Sr2Fe3O3Se2 (space group Pbam, orthorhombic); r2SCAN; spacing between the uppermost valence band and the next one of like spin: 0.01 eV
V4O7F5 (space group P1, triclinic); r²SCAN+U; spacing between the uppermost valence band and the next one of like spin: 1.02 eV
C17H11MnN5S2 (space group C2/c, monoclinic); r²SCAN+rVV10; spacing between the uppermost valence band and the next one of like spin: 0.00 eV; splitting between the highest spin-up and highest spin-down valence states: 1.14 eV
Bi2FeF8 (space group C2/m, monoclinic); r²SCAN+U; spacing between the uppermost valence band and the next one of like spin: 1.64 eV
Ba2FeV2O8(OH) (space group P21/m, monoclinic); r²SCAN+U; spacing between the uppermost valence band and the next one of like spin: 0.04 eV
KSr3RhO6 (space group R-3c, rhombohedral); r2SCAN; spacing between the uppermost valence band and the next one of like spin: 0.00 eV
CaLaCrVO6 (space group Pc, monoclinic); r²SCAN+U; spacing between the uppermost valence band and the next one of like spin: 0.00 eV
C16H24MnN6O10S4 (space group P-1, triclinic); r²SCAN+rVV10; spacing between the uppermost valence band and the next one of like spin: 0.26 eV; splitting between the highest spin-up and highest spin-down valence states: 0.88 eV
Li2MnUCl8 (space group P2/m, monoclinic); r²SCAN+U+rVV10; spacing between the uppermost valence band and the next one of like spin: 0.06 eV
CsAgF3 (space group I4/mcm); r2SCAN; spacing between the uppermost valence band and the next one of like spin: 0.56 eV
YCuF5 (space group C2/c, monoclinic); r2SCAN; spacing between the uppermost valence band and the next one of like spin: 0.64 eV
Dy3FeGaSe7 (space group P63, hexagonal); r2SCAN; spacing between the uppermost valence band and the next one of like spin: 0.54 eV
U2H2BrCl3 (space group P3m1, trigonal); r²SCAN+rVV10; spacing between the uppermost valence band and the next one of like spin: 0.00 eV
Li4FeAsO6 (space group C2); r²SCAN+U; spacing between the uppermost valence band and the next one of like spin: 0.04 eV
CrGeVO6 (space group P42nm); r²SCAN+U; spacing between the uppermost valence band and the next one of like spin: 0.00 eV
Cs2Li2PuTe4 (space group C2/m); r²SCAN+rVV10; spacing between the uppermost valence band and the next one of like spin: 0.04 eV
Ba2AcIrO6 (space group C2/m, monoclinic); r2SCAN; spacing between the uppermost valence band and the next one of like spin: 0.36 eV
La2ZnMnO6 (space group C2/m, monoclinic); r²SCAN+U; spacing between the uppermost valence band and the next one of like spin: 0.00 eV
Li2MnVF6 (space group R3); r²SCAN+U; spacing between the uppermost valence band and the next one of like spin: 0.00 eV; splitting between the highest spin-up and highest spin-down valence states: 2.16 eV
Ca3Cu2O4Br2 (space group I4/mmm); r²SCAN+rVV10; spacing between the uppermost valence band and the next one of like spin: 0.00 eV
CuMgV2O7 (space group P2/c); r2SCAN; spacing between the uppermost valence band and the next one of like spin: 0.00 eV
Mn3OF5 (space group C2/m, monoclinic); r²SCAN+U; spacing between the uppermost valence band and the next one of like spin: 0.35 eV
Rb4CaMn3F12 (space group Im-3m); r²SCAN+U; spacing between the uppermost valence band and the next one of like spin: 0.00 eV
CsFeCr2O8 (space group P-3, trigonal); r²SCAN+U; spacing between the uppermost valence band and the next one of like spin: 0.01 eV
C12H16Br2CuN8 (space group C2/c, monoclinic); r²SCAN+rVV10; spacing between the uppermost valence band and the next one of like spin: 0.00 eV; splitting between the highest spin-up and highest spin-down valence states: 0.42 eV
NaAg2CeBr6 (space group R3); r²SCAN+U; spacing between the uppermost valence band and the next one of like spin: 0.00 eV; splitting between the highest spin-up and highest spin-down valence states: 0.09 eV
GdBi2O4I (space group P4/mmm, tetragonal); r2SCAN; spacing between the uppermost valence band and the next one of like spin: 0.00 eV
RbCeSn2Cl8 (space group C2/m, monoclinic); r²SCAN+U; spacing between the uppermost valence band and the next one of like spin: 0.78 eV; splitting between the highest spin-up and highest spin-down valence states: 0.76 eV
NaPtO(SO4) (space group C2/c, monoclinic); r2SCAN; spacing between the uppermost valence band and the next one of like spin: 0.00 eV
Rb2CaNiBr6 (space group Fm-3m); r²SCAN+U+rVV10; spacing between the uppermost valence band and the next one of like spin: 0.00 eV
Cu2O(SeO3) (space group P21/c, monoclinic); r2SCAN; spacing between the uppermost valence band and the next one of like spin: 0.05 eV
MgRu2O6 (space group P42/mnm, tetragonal); r2SCAN; spacing between the uppermost valence band and the next one of like spin: 0.00 eV